DFT results

At the r2SCAN+rVV10 with HSE06 band edges level, the ferroelectric orthorhombic HfO₂ (210)/Ta₂O₅ (100) interface shows an Ev(HfO₂) - Ev(Ta₂O₅) of 0.72 eV and an Ec(HfO₂) - Ec(Ta₂O₅) of 2.08 eV. At the r2SCAN with HSE06 band edges level, NiAl/InP (110) (remark: this method failed a lab check: a barrier's change between two contacts on one III–V crystal; this method failed a lab check: a barrier's change between two nitrides or other such compounds on Si or Ge) shows a barrier height ΦBn of 0.20 eV and a barrier height ΦBp of 1.14 eV.